First-principles data

tetragonal beryllia (BeO) in P4₂/mnm, tetragonal by r2SCAN+D3(BJ) → unit cell volume (Z = 4) 56.28 Å³
Ni3Zn2Ge in P-3m1 by r²SCAN → cell volume (Z = 1) 70.44 Å³